Simulation summary

With r2SCAN, we obtain for trigonal NaO6RhTe (space group #163) a Curie temperature of 106 K, a T_MFA of 220 K, a Curie-Weiss temperature θ_CW of 220 K, a magnon bandwidth of 91 meV, a spin-wave stiffness of 69 meV Å² and a micromagnetic exchange stiffness of 0.47 pJ/m. Calculations on monoclinic AlGe2Ti8 (space group #12) with r2SCAN yield an average Bader volume per Ti atom of 14.1 Å³, an average Bader volume per Al atom of 21.7 Å³ and an average Bader volume per Ge atom of 23.8 Å³.